First-principles data

Within r2SCAN+rVV10, SnCu2PbCaTe4 (space group P1, triclinic) is found to have a unit cell volume of 527.6 Å³ and a number of atoms in the cell of 18.
Within r2SCAN+D3(BJ), TlNaO (space group R-3m, rhombohedral) is found to have a unit cell volume (hexagonal axes) of 329.9 Å³ and a number of formula units Z of 6.
MgNbCu2 (space group Fm-3m) was studied in AM05, where its unit cell volume equals 234.1 Å³ and its number of formula units Z equals 4.
Within SevenNet-0 (machine-learned potential), PdCo2Cu (space group P4mm, tetragonal) is found to have a unit cell volume (4 atoms) of 49.18 Å³.
SnHfO4 (space group I4_1/a, tetragonal) was studied in PBEsol, where its unit cell volume equals 268.4 Å³, its number of formula units Z equals 4 and its volume per atom equals 11.18 Å³.
Within PET-MAD-S 1.6 (machine-learned potential), Ga2InPd2RuMg3 (space group Amm2, orthorhombic) is found to have a unit cell volume (Z = 2) of 302.4 Å³ and a volume per atom of 16.80 Å³.
Within r2SCAN, ZrTi2Co3 (space group P4/mmm) is found to have a unit cell volume of 85.98 Å³ and a number of atoms in the cell of 6.
Within WC, GaIn4P4As (space group R3m) is found to have a unit cell volume (hexagonal axes) of 760.9 Å³ and a number of atoms in the cell of 30.
Within r2SCAN, Zn2MgSeTe2 (space group P3m1, trigonal) is found to have a unit cell volume of 168.3 Å³ and a number of atoms in the cell of 6.
Al3GaP3As (space group Pm, monoclinic) was studied in r2SCAN, where its unit cell volume equals 168.5 Å³, its number of formula units Z equals 1 and its volume per atom equals 21.06 Å³.
Mo2Ta2CN (space group Pm, monoclinic) was studied in PET-OMAD-S (machine-learned potential), where its unit cell volume (6 atoms) equals 76.32 Å³.
Within r2SCAN+rVV10, PbPt2RaFr3Sb3 (space group Pm, monoclinic) is found to have a unit cell volume (Z = 1) of 389.7 Å³.